N_O in calcium indium oxide CaIn2O4 [Fd-3m] was studied in r2SCAN with HSE06 band edges, where its unpaired-spin count for q = +1 equals 2, its unpaired-spin count for q = 0 equals 1 and its unpaired-spin count for q = -1 equals 0.00.